First-principles data

formula & space group & case & functional & remark & result \\
\hline
Ag3NbS2TeSe & Cm & - & r2SCAN & - & lowest q = 0 optical phonon frequency ν_opt (minus sign if imaginary) 39.02 cm^-1; mean clamped-ion dielectric constant 5.429; long-wavelength refractive index n∞ averaged over polarisation directions 2.330 \\
tetragonal intermetallic ScMg4Zr2 & I4/mmm, tetragonal & - & r2SCAN & - & EFG tensor eigenvalue Vzz for Sc 0.92 ×10²¹ V/m²; Sc quadrupolar asymmetry parameter ηQ 0.01; Sc NQCC (absolute value) 4.90 MHz; highest nuclear quadrupole resonance frequency of scandium 1.05 MHz; EFG tensor eigenvalue Vzz for Zr 0.77 ×10²¹ V/m²; Zr quadrupolar asymmetry parameter ηQ 0.03 \\
trigonal intermetallic La3Mg2Al & P-3m1, trigonal & - & r2SCAN & - & shear modulus of elasticity 24.1 GPa; Young's modulus E 59.8 GPa; negative ratio of transverse to axial strain 0.24; mass per unit volume 4.55 g/cm^3; K 38.5 GPa; elastic anisotropy (universal index) 2.2 \\
triclinic Cu2CdGeSeS3 & P1, triclinic & - & B3PW91 & - & computed Eg (direct) 1.717 eV \\
tetragonal molybdenum germanide Mo5Ge3 & I4/mcm, tetragonal & - & PBEsol & - & total magnetic moment per atom 0.00 μB/atom \\
tetragonal LaSeS & P4/nmm, tetragonal & - & r2SCAN & - & ratio of absorption cross-section to particle volume for a small sphere suspended in water at wavelengths of 400 to 700 nm 28 μm²/μm³; ratio of absorption cross-section to particle volume for a small sphere suspended in water at wavelengths of 700 to 1350 nm 2.8 μm²/μm³ \\
orthorhombic intermetallic Gd2Pt & Pnma, orthorhombic & - & r2SCAN & - & DOS at EF with SOC 0.81 per eV per atom \\
monoclinic intermetallic CrCoNi3 & P21/m, monoclinic & - & r2SCAN & - & formation energy 0.08 eV/atom \\
Ta3Mo2Pt & P4/mmm & - & r2SCAN & - & mean atoms-in-molecules (AIM) basin volume for Ta 14.8 Å3; mean atoms-in-molecules (AIM) basin volume for Mo 17.4 Å3; mean atoms-in-molecules (AIM) basin volume for Pt 20.9 Å3 \\
monoclinic beryllium manganese fluoride Be2MnF6 & C2/c, monoclinic & - & r2SCAN+U & - & EFG tensor eigenvalue Vzz for Be -0.17 ×10²¹ V/m²; Be quadrupolar asymmetry parameter ηQ 0.99; Be NQCC (absolute value) 0.217 MHz; highest nuclear quadrupole resonance frequency of beryllium 0.125 MHz; EFG tensor eigenvalue Vzz for Mn -2.01 ×10²¹ V/m²; Mn quadrupolar asymmetry parameter ηQ 0.82 \\
triclinic Mg3V5O4(BO3)4 & P1, triclinic & - & r2SCAN+U & - & formation energy -2.73 eV/atom \\
hexagonal Sr3Sb2P & P-62m, hexagonal & - & PET-MAD-S 1.6 (machine-learned potential) & - & cell volume per atom 34.2 Å³/atom \\
tetragonal LaIrSiP & P4/nmm, tetragonal & substitutional copper impurity at the iridium site, 1/8 substitution & r2SCAN & - & ΔE_sub 2.01 eV \\
orthorhombic ordered Sc0.4In0.2Al0.4N & Imm2, orthorhombic & neutral aluminum vacancy defect (site 2 of 2), cell size N_atoms = 50 & LC-ωPBE & doubtful & computed widest DOS gap near the Fermi level EF 4.277 eV \\
monoclinic zinc vanadium oxide Zn4V2O9 & P21, monoclinic & - & r2SCAN & - & K0 111 GPa \\
PtCu2Sn4 & R-3m & - & r2SCAN & - & imaginary part of the dielectric constant due to interband transitions at 0.5 eV 56; imaginary part of the dielectric constant due to interband transitions at 0.75 eV 36; imaginary part of the dielectric constant due to interband transitions at 1 eV 33; imaginary part of the dielectric constant due to interband transitions at 1.25 eV 33; imaginary part of the dielectric constant due to interband transitions at 1.5 eV 28; imaginary part of the dielectric constant due to interband transitions at 2 eV 24 \\
film of orthorhombic TiSi(110) on orthorhombic Sc2S3(001) & - & - & r2SCAN+rVV10 & - & minimum atom–atom distance between film and substrate 2.44 Å; dipole potential step across the interface -0.09 eV \\
monoclinic ordered Cs1.5Na0.5AgAs & Pm, monoclinic & - & HSE06 & - & computed minimum vertical gap between the valence and conduction bands 1.52 eV; computed band gap in the presence of spin-orbit coupling 1.42 eV \\
RaCaMgBi2 & Cmc21 & - & r2SCAN+rVV10 & - & E above hull 0.0 meV per atom; cohesive energy (E_coh) 3.13 eV/atom; mass per unit volume 6.56 g/cm^3; ΔEf with SOC -0.945 eV/atom \\
tetragonal La3As2O7Br & P42/mnm, tetragonal & - & r2SCAN shifted to the HSE06 gap & - & refractive index n (λ → ∞) 1.94; high-frequency relative permittivity 3.74; 589 nm refractive index 1.98; optical birefringence (λ → ∞) 0.000; birefringence at 589 nm 0.001; constringence 33 \\
monoclinic InNHF & P21, monoclinic & - & HSE06+D3 & - & computed band gap Eg 2.76 eV \\
cubic ordered Ba0.75Ca0.25 & Pm-3m, cubic & - & HSE06 & - & computed band gap Eg 0.00 eV \\
orthorhombic TaO(PO4) & Pna21, orthorhombic & - & r2SCAN & - & computed minimum vertical gap between the valence and conduction bands 3.65 eV \\
cubic intermetallic HfRuIrAl & F-43m, cubic & - & r2SCAN & - & average Bader charge of Hf 1.74 e; average Bader charge of Ru -1.32 e; average Bader charge of Ir -2.35 e; average Bader charge of Al 1.93 e \\
γ-Li3PS4 & - & (010) slab & r2SCAN+rVV10 & - & surface IP 6.13 eV \\
La6IrCoPt2 & R3 & - & r2SCAN+SOC & - & mean density of states in a window of roughly ±0.4 eV centred on EF 0.770 states/eV per atom \\
tetragonal Nb5Se4(110) contact to tetragonal Si3Ge(210) [diamond structure (310)] & - & - & r2SCAN+rVV10 with HSE06 band edges & this method failed a lab check: a barrier's change between two metals on one substrate & n-type SBH 0.60 eV; p-type SBH 0.23 eV \\
triclinic C12H8AgF6N6P & P-1, triclinic & - & r2SCAN+rVV10 & - & average electron effective mass 2.00 m0 \\
BiSb3STe5 & Pm & -1.2% uniaxial strain along [001] & rVV10 & doubtful: differences from other cells or methods may come from unequal k-meshes, smearings or other settings & lowest q = 0 optical phonon frequency ν_opt (minus sign if imaginary) 33.41 cm^-1 \\
orthorhombic iron arsenide FeAs4 & C2221, orthorhombic & - & r2SCAN & - & EFG tensor eigenvalue Vzz for Fe -3.02 ×10²¹ V/m²; Fe quadrupolar asymmetry parameter ηQ 0.22 \\
C5H2N2O6U & C2/c & - & r2SCAN+rVV10 & - & hole effective mass along [001] 12 m0 \\
Zr2PbC MAX phase & - & compare: elements & RPBE & - & RPBE equilibrium volume 19.22 Å³/atom; RPBE formation energy -0.650 eV/atom \\